Simulation summary

[r2SCAN] monoclinic Cr2Mn3C2 in C2/c: 44 component of the elastic stiffness tensor in Voigt notation = 142 GPa, 55 component of the elastic stiffness tensor in Voigt notation = 120 GPa, 66 component of the elastic stiffness tensor in Voigt notation = 37.5 GPa, 15 component of the elastic stiffness tensor in Voigt notation = -8.6 GPa, 25 component of the elastic stiffness tensor in Voigt notation = 8.7 GPa, 35 component of the elastic stiffness tensor in Voigt notation = -0.1 GPa